{"compound": "NaNd2CuS4", "space_group": "Cmcm, No. 63", "method": "r²SCAN shifted to the HSE06 gap", "remark": "4f levels left out", "calculated absorption onset relative to the band gap [eV]": 0.38, "direct-transition absorption onset at α = 10 × 10⁴ cm⁻¹ [eV]": 3.48, "coefficient of direct absorption for 589 nm light [per μm]": 0.42, "photovoltaic efficiency limit of a 0.5 μm film from direct optical transitions [%]": 13.8}
{"compound": "Ba2(H2PO3)2(C2O4)", "space_group": "C2/c, No. 15", "method": "r²SCAN and r²SCAN+rVV10", "static dielectric constant κ": 6.2}
{"compound": "Ca5Mg", "space_group": "C2/m, No. 12", "method": "HSE06 hybrid DFT", "remark": "doubtful: it relaxed to a cell whose proportions differ from the given one's by over 8%", "calculated band gap [eV]": 0.00}
{"compound": "Ni2TiS4", "space_group": "C2/m", "method": "r2SCAN meta-GGA", "maximum local magnetic moment [μB]": 1.19, "saturation magnetization [T]": 0.00, "magnitude of the spin polarization at the Fermi level [%]": 0.00, "energetic preference for ferromagnetism over the lowest-lying alternative ordering [meV per magnetic atom]": -91}
{"compound": "Hf2AsTe2", "space_group": "R-3m, No. 166", "method": "Eliashberg theory (on r²SCAN's linear response, with PBEsol's spin-orbit correction)", "Sommerfeld coefficient γ (r2SCAN, SOC-corrected where applicable) [mJ/(mol K²)]": 4.79, "anisotropic Eliashberg Tc with the r2SCAN functional (incl. SOC correction, if any) [K]": 0.2, "EPC constant λ": 0.39, "isotropic Eliashberg T_c (r2SCAN, SOC-corrected where applicable) [K]": 0.2, "clean-limit London penetration depth (r2SCAN, with any spin-orbit correction) [nm]": 66, "r2SCAN superconducting coherence length in the clean limit, including any spin-orbit correction [nm]": 3462}
{"compound": "NaLa2RuO6", "space_group": "P21/c", "method": "r2SCAN meta-GGA", "convex hull distance ΔE_hull [meV atom⁻¹]": 0.0, "atomization energy per atom [eV atom⁻¹]": 5.87, "crystallographic density D_x [g/cc]": 6.20}
{"compound": "In3GaO6", "space_group": "Cmc2_1, No. 36", "method": "r²SCAN shifted to the HSE06 gap", "calculated absorption onset relative to the band gap [eV]": 0.84, "direct-transition absorption onset at α = 10 × 10⁴ cm⁻¹ [eV]": 3.89, "coefficient of direct absorption for 589 nm light [per μm]": 0.00, "photovoltaic efficiency limit of a 0.5 μm film from direct optical transitions [%]": 5.3}
{"compound": "BaAg5", "space_group": "P6/mmm", "system": "(10-11) surface, ending in half a plane of Ag over Ag and BaAg2", "method": "r2SCAN meta-GGA", "surface energy [J/m2]": 0.78}
{"compound": "Ba2MgAg6In", "space_group": "C2/m, No. 12", "method": "r2SCAN meta-GGA", "optical dielectric constant (real part, 633 nm)": -12, "imaginary relative permittivity (2nk) at 633 nm": 12}
{"compound": "KNbO3/Ag0.5K0.5TaO3 heterojunction grown on KNbO3(001)", "method": "a dielectric-dependent hybrid with spin–orbit coupling", "remark": "this method failed a lab check: barrier for electrons", "electron barrier from KNbO3 into Ag0.5K0.5TaO3 [eV]": 0.750}
{"compound": "Nd3CuGeS7", "space_group": "P63", "method": "r²SCAN shifted to the HSE06 gap", "remark": "4f levels left out", "direct-transition absorption onset at α = 1 × 10⁴ cm⁻¹ [eV]": 3.04, "calculated absorption onset relative to the band gap [eV]": 0.45, "direct-transition absorption onset at α = 10 × 10⁴ cm⁻¹ [eV]": 3.41, "coefficient of direct absorption for 589 nm light [per μm]": 0.00, "photovoltaic efficiency limit of a 0.5 μm film from direct optical transitions [%]": 4.0}
{"compound": "tetragonal LaVO4", "space_group": "I41/amd", "system": "Si on V's site", "method": "r²SCAN with HSE06 band edges", "remark": "further charges may be stable", "zero-phonon line for electron capture in charge state 0 [eV]": 2.99, "relaxation energy E_rel (electron capture, initial charge 0) [eV]": 1.19, "⟨ħω⟩ (e⁻ capture, initial q = 0) [meV]": 59, "Huang–Rhys factor S (lower bound, electron capture, q = 0)": 20.2, "configuration-coordinate crossing-point barrier for electron capture by the 0 charge state [eV]": 0.68, "luminescence peak if a centre of charge 0 captures an electron radiatively [eV]": 1.80}